Computed values

[DFT-r2SCAN] Zr2Ti2PbSn (I4mm): unit cell volume = 255.4 Å³, number of formula units Z = 2
[PW91] WTaCAl (R3m, No. 160): unit cell volume (hexagonal axes, Z = 3) = 172.0 Å³, volume per atom = 14.33 Å³
[DFT-r2SCAN] AuPtGd (Imm2, No. 44): unit cell volume (12 atoms) = 256.2 Å³, volume per atom = 21.35 Å³
[DFT-PBE] AlInO3 (R3c, No. 161): unit cell volume (hexagonal axes) = 317.7 Å³, number of formula units Z = 6
[DFT-PBEsol] ordered Si0.5Ge0.5Se2O6 (P-1, No. 2): unit cell volume (18 atoms) = 242.6 Å³
[DFT-r2SCAN] InScAl3N5 (R3m): unit cell volume (hexagonal axes) = 366.1 Å³, number of formula units Z = 3, volume per atom = 12.20 Å³
[DFT-r2SCAN] InNi4 (I4/m, No. 87): unit cell volume = 122.6 Å³, number of atoms in the cell = 10, volume per atom = 12.26 Å³
[PBE+U] SrLu2MnF10 (I4/mmm): unit cell volume = 719.6 Å³, number of atoms in the cell = 56
[DFT-HSE06] lautite (CuAsS): unit cell volume = 235.7 Å³, number of formula units Z = 4
[SOGGA] In4HgAs4S (R3m, No. 160): unit cell volume (hexagonal axes, Z = 3) = 823.4 Å³, volume per atom = 27.45 Å³
[DFT-r2SCAN] ZnMg5Te6 (P31m, No. 157): unit cell volume = 394.2 Å³, number of atoms in the cell = 12
[r2SCAN+rVV10] Be2Zn2MgTe5 (P3m1, No. 156): unit cell volume (10 atoms) = 258.3 Å³
[PET-OMAD-S (machine-learned potential)] Au3Cu2Ca (P6/mmm, No. 191): unit cell volume = 107.9 Å³, number of formula units Z = 1
[r2SCAN+rVV10] Sc3N2S (P-3m1, No. 164): unit cell volume = 79.20 Å³, number of formula units Z = 1
[DFT-PBEsol] ZnTi (R-3m, No. 166): unit cell volume (hexagonal axes) = 90.89 Å³, number of atoms in the cell = 6, volume per atom = 15.15 Å³
[DFT-r2SCAN] ordered Mg0.25Zn0.75Te (P3m1, No. 156): unit cell volume (8 atoms) = 238.7 Å³
[PBE+D3(BJ)] ZnHgSbI (P3m1, No. 156): unit cell volume (Z = 1) = 133.0 Å³
[DFT-r2SCAN] LiZnMn2S4 (Pc): unit cell volume (16 atoms) = 328.2 Å³, volume per atom = 20.51 Å³
[DFT-PBEsol] Al2MgGeN4 (Amm2, No. 38): unit cell volume = 178.9 Å³, number of formula units Z = 2
[BLYP] dipotassium disulfide (P6_3/mmc, No. 194): unit cell volume (8 atoms) = 260.4 Å³
[r2SCAN+U] manganic fluoride (I4_1/a, No. 88): unit cell volume (Z = 8) = 561.0 Å³
[DFT-r2SCAN] Hf2Ti3S2 (C2/m): unit cell volume (Z = 2) = 231.4 Å³, volume per atom = 16.53 Å³
[DFT-PBEsol] GaZn2AgO4 (I-42m, No. 121): unit cell volume (Z = 2) = 201.0 Å³
[DFT-HSE06] Ta3VPt4 (I4/mmm): unit cell volume (Z = 2) = 248.4 Å³